First-principles data

triclinic Ba₄Sr₅Cd₃Mo₄O₂₄ in #2 was studied in r²SCAN, where its calculated band-gap energy equals 2.71 eV. orthorhombic YbSb₂S₄ in #62 was studied in HSE06, where its calculated band-gap energy equals 0.00 eV. Within GW (G0W0@HSE06), rhombohedral TeSe₂ in #166 is found to have a calculated band-gap energy of 0.43 eV. Within GGA-PBEsol, a film, in (001) orientation, of Na₂TiO₃ (≈8 Å thick, Na → Li substitution at the outermost Na sites) is found to have a calculated band-gap energy of 3.58 eV. monoclinic Y₅Nb₂O₁₂ in #12 was studied in r²SCAN, where its calculated band-gap energy equals 0.90 eV. Within PBE0, tetragonal AgAl₂AsSe₂ in #119 is found to have a calculated band-gap energy of 2.56 eV. monoclinic K₄B₁₀O₁₅(OH)₄ in #15 was studied in HSE06, where its calculated band-gap energy equals 7.01 eV. Within r²SCAN, rhombohedral EuNp₄N₅ in #166 is found to have a calculated band-gap energy of 0.00 eV. rhombohedral MnPtF₆ in #148 was studied in HSE06, where its calculated band-gap energy equals 3.48 eV. Mo3WSe12 in Cm was studied in HSE06, where its calculated band-gap energy equals 0.60 eV. Within HSE06, AgGaCr2O8·2H2O in P-1 is found to have a calculated band-gap energy of 2.69 eV. Within r²SCAN, monoclinic monocalcium aluminate in #11 is found to have a calculated band-gap energy of 5.70 eV. TiCu4Al in Cmmm was studied in HISS+SOC, where its calculated band-gap energy equals 0.00 eV. Within r²SCAN, orthorhombic In₂Ga₆Al in #65 is found to have a calculated band-gap energy of 0.00 eV. Within MS2, tetragonal TiFeBC in #129 (remark: not the ground state) is found to have a calculated band-gap energy of 0.00 eV. Within HSE06, triclinic C₉H₁₄F₅PSe in #2 is found to have a calculated band-gap energy of 3.94 eV.